First-principles data

trigonal FrInO8Se2 [P-3]
functional: r2SCAN meta-GGA
dNN(Se–O): 1.62 Å
dNN(In–O): 2.15 Å
dNN(Fr–O): 3.23 Å

trigonal lithium zirconium arsenide Li2ZrAs2 [P-3m1]
functional: r2SCAN meta-GGA
dNN(Li–As): 2.51 Å
dNN(Zr–As): 2.77 Å

tetragonal strontium iron ruthenium oxide Sr4Fe3RuO12 [P4/mmm]
functional: r2SCAN+U
dNN(Fe–O): 1.89 Å
dNN(Ru–O): 1.92 Å
dNN(Sr–O): 2.71 Å

cubic Hf6InSn intermetallic [Pm-3]
functional: r2SCAN meta-GGA
minimum Hf–Hf interatomic distance: 2.78 Å
dNN(Hf–In): 3.11 Å
dNN(Hf–Sn): 3.12 Å

tetragonal lanthanum yttrium cobalt phosphide LaY3Co8P8 [P4/mmm]
functional: r2SCAN meta-GGA
dNN(Co–P): 2.21 Å
dNN(Y–P): 2.97 Å
dNN(La–P): 3.15 Å

monoclinic manganese fluoride MnF5 [P2_1]
functional: r2SCAN+U+rVV10
dNN(Mn–F): 1.69 Å

monoclinic Li4Mn3NiO16P4 [Pm]
functional: r2SCAN+U
dNN(P–O): 1.52 Å
dNN(Ni–O): 2.05 Å
dNN(Li–O): 2.07 Å
dNN(Mn–O): 2.12 Å

monoclinic Ba3O6Sb2 [C2/m]
functional: r2SCAN meta-GGA
dNN(Sb–O): 1.99 Å
dNN(Ba–O): 2.55 Å

orthorhombic Mo3O12Y2 [Pbcn]
functional: r2SCAN meta-GGA
dNN(Mo–O): 1.76 Å
dNN(Y–O): 2.23 Å

tetragonal Pd3Zn2 intermetallic [P4/mmm]
functional: r2SCAN meta-GGA
dNN(Pd–Zn): 2.57 Å
minimum Pd–Pd interatomic distance: 2.79 Å

monoclinic BrCClN2Sr2 [Cm]
functional: r2SCAN meta-GGA
dNN(C–N): 1.23 Å
dNN(Sr–N): 2.62 Å
dNN(Sr–Cl): 3.05 Å
dNN(Sr–Br): 3.07 Å

rhombohedral BaLa2Rh intermetallic [R-3m]
functional: r2SCAN meta-GGA
dNN(La–Rh): 2.88 Å
minimum Ba–Ba interatomic distance: 4.25 Å

triclinic potassium neptunium plutonium bromide K2NpPuBr8 [P-1]
functional: r2SCAN+rVV10
dNN(Pu–Br): 2.81 Å
dNN(Np–Br): 2.83 Å
dNN(K–Br): 3.16 Å

cubic Mg6O8Si [Fm-3m]
functional: r2SCAN meta-GGA
dNN(Si–O): 1.82 Å
dNN(Mg–O): 2.08 Å

CuGaF6 [R-3]
functional: r2SCAN meta-GGA
dNN(Cu–F): 1.89 Å
dNN(Ga–F): 1.89 Å

trigonal cesium silver osmium bromide CsAgOsBr6 [P312]
functional: r2SCAN+rVV10
dNN(Os–Br): 2.49 Å
dNN(Ag–Br): 2.82 Å
dNN(Cs–Br): 3.55 Å

trigonal thallium indium tin chloride TlInSnCl6 [P312]
functional: r2SCAN+rVV10
dNN(In–Cl): 2.53 Å
dNN(Sn–Cl): 2.84 Å
dNN(Tl–Cl): 3.16 Å

monoclinic cesium chromium oxide Cs2Cr2O7 [C2/c]
functional: r2SCAN meta-GGA
dNN(Cr–O): 1.61 Å
dNN(Cs–O): 3.04 Å

monoclinic Pt6Cu3Al intermetallic [P2_1/m]
functional: r2SCAN meta-GGA
dNN(Pt–Cu): 2.59 Å
dNN(Pt–Al): 2.62 Å
minimum Pt–Pt interatomic distance: 2.68 Å

Rb2Al2O(PO4)2 [P-1]
functional: r2SCAN meta-GGA
dNN(P–O): 1.49 Å
dNN(Al–O): 1.69 Å
dNN(Rb–O): 2.82 Å

orthorhombic NbNi5 intermetallic [Cmmm]
functional: r2SCAN meta-GGA
minimum Ni–Ni interatomic distance: 2.45 Å
dNN(Nb–Ni): 2.53 Å

tetragonal Cr2MnPd9 intermetallic [P4/mmm]
functional: r2SCAN meta-GGA
dNN(Cr–Pd): 2.75 Å
dNN(Mn–Pd): 2.75 Å
minimum Pd–Pd interatomic distance: 2.75 Å

hexagonal barium gallium silicide Ba2Ga3Si [P-6m2]
functional: r2SCAN meta-GGA
minimum Ga–Ga interatomic distance: 2.50 Å
dNN(Ga–Si): 2.50 Å
dNN(Ba–Ga): 3.58 Å

tetragonal LiPoTl [P4/nmm]
functional: r2SCAN+rVV10
dNN(Li–Po): 2.92 Å
dNN(Tl–Po): 3.39 Å